Calculated properties

La₁₀In₃As₃ (No. 189) by DFT-r2SCAN => orbital-resolved DOS at EF for La 5d (eV⁻¹ per La atom) 0.76, orbital-resolved DOS at EF for La 4f (eV⁻¹ per La atom) 0.078, orbital-resolved DOS at EF for In 5s (eV⁻¹ per In atom) 0.015, orbital-resolved DOS at EF for In 5p (eV⁻¹ per In atom) 0.80, orbital-resolved DOS at EF for As 4s (eV⁻¹ per As atom) 0.014, orbital-resolved DOS at EF for As 4p (eV⁻¹ per As atom) 0.066
CaCo₆Sb₄ (No. 187) by DFT-r2SCAN => orbital-resolved DOS at EF for Ca 3d (eV⁻¹ per Ca atom) 0.11, orbital-resolved DOS at EF for Co 3d (eV⁻¹ per Co atom) 0.48, orbital-resolved DOS at EF for Sb 5s (eV⁻¹ per Sb atom) 0.024, orbital-resolved DOS at EF for Sb 5p (eV⁻¹ per Sb atom) 0.18
CaZn₄Ge₂ (No. 10) by DFT-r2SCAN => orbital-resolved DOS at EF for Ca 3d (eV⁻¹ per Ca atom) 0.20, orbital-resolved DOS at EF for Zn 3d (eV⁻¹ per Zn atom) 0.007, orbital-resolved DOS at EF for Ge 4s (eV⁻¹ per Ge atom) 0.042, orbital-resolved DOS at EF for Ge 4p (eV⁻¹ per Ge atom) 0.25
Zn₁₁In (No. 141) by DFT-r2SCAN => orbital-resolved DOS at EF for Zn 3d (eV⁻¹ per Zn atom) 0.005, orbital-resolved DOS at EF for In 5s (eV⁻¹ per In atom) 0.099, orbital-resolved DOS at EF for In 5p (eV⁻¹ per In atom) 0.23